Compound & Space group & Functional & Result \\
\hline
C14H10CuN2O11Sr & P-1 & r2SCAN+rVV10 & unit cell volume 741.8 Å³; number of atoms in the cell 78 \\
orthorhombic Pb$_{2}$SnTiO$_{6}$ & No. 25 & PBEsol & unit cell volume (10 atoms) 143.2 Å³ \\